When vacant triply coordinated oxygen site next to one Ti and one Mg atom in HfO2 with Δμ(O) set to −3 eV is calculated with r²SCAN (Freysoldt), the depth of the first electron is 1.47 eV, the relaxation energy of the first electron is 0.958 eV, the correlation energy U is 0.739 eV and the binding energy is 2.30 eV.